First-principles data

crystal & symmetry & theory & mean Bader charge (C) [e] & mean Bader charge (H) [e] & mean Bader charge (N) [e] & mean Bader charge (S) [e] \\
\hline
C10H8N2S2 & P21/c & r²SCAN+rVV10 & 0.16 & 0.07 & -1.29 & 0.19 \\